First-principles data

Compound	Symmetry	Case	Theory	Result
orthorhombic Al₃CsF₁₀	Immm, orthorhombic	temperature: 300	self-consistent phonons (a learned potential corrected by r²SCAN+rVV10, on DFT's structure as the potential relaxed it when warm)	lowest static phonon frequency in the supercell at 300 K (SCPH, r2SCAN-corrected potential) 36 1/cm; static frequency of the lowest Γ-point optical phonon at 300 K from SCPH with an r2SCAN-corrected potential 40 1/cm; lattice anharmonicity σ for thermal plus zero-point displacements at 300 K by SCPH with an r2SCAN-corrected machine-learning force field 0.23; volume at 300 K from SCPH with an r2SCAN-corrected machine-learned potential 13.11 Å³ per atom; vibrational free energy F_vib at T = 300 K (SCPH, r²SCAN-corrected ML potential) 35.9 meV/atom; SCPH phonon entropy Sph(300 K) from an ML potential with an r²SCAN correction 284 J/(mol K)
Cs2ZrO3	Cmcm	temperature: 300	self-consistent phonons (a learned potential corrected by r²SCAN, on DFT's structure as the potential relaxed it when warm)	lowest static phonon frequency in the supercell at 300 K (SCPH, r2SCAN-corrected potential) 24 1/cm; lowest static phonon frequency among unit-cell-doubling modes at 300 K from SCPH using an r²SCAN-corrected interatomic potential 26 1/cm; static frequency of the lowest Γ-point optical phonon at 300 K from SCPH with an r2SCAN-corrected potential 47 1/cm; anharmonicity measure σ at 300 K from SCPH with an r2SCAN-corrected potential 0.23; vibrational free energy F_vib at T = 300 K (SCPH, r²SCAN-corrected ML potential) -11.3 meV/atom; SCPH phonon entropy Sph(300 K) from an ML potential with an r²SCAN correction 195.0 J/(mol K)